Crystal, Symmetry, Functional, Result
BiPbO₂F, P2₁/m, DFT-r2SCAN, cell volume V 182.4 Å³; number of formula units Z 2
AlCu, P63/mmc, PW91, cell volume V (Z = 2) 62.30 Å³
Zn₂ZrGe, P4/mmm, DFT-r2SCAN, cell volume V 65.60 Å³; number of atoms in the cell 4
Nb₃Ta₅Sc, Imm2, DFT-PBEsol, cell volume V (18 atoms) 324.9 Å³; volume per atom 18.05 Å³